DFT results

Nb2Ru6B(111) slab in Fm-3m, cubic, slab thickness = 9.1 Å
functional: r²SCAN
surface formation energy: 2.83 J/m^2

Ba2BiAlS5 in Cmc21
functional: HSE06
calculated smallest direct gap: 2.97 eV
bandgap calculated with spin–orbit coupling (SOC): 2.28 eV
calculated direct band gap with SOC: 2.47 eV

CuGeO3 in P2_1/c, monoclinic
functional: PBEsol+DMFT at 600 K
relative DMFT spectral weight of the magnetic ions at the poorer gap edge (taken as 0 for no gap or a gap set by a wide band): 48 %

Sm3Ga5O12 in Ia-3d
functional: r²SCAN
remark: 4f levels left out
calculated energy band gap: 4.02 eV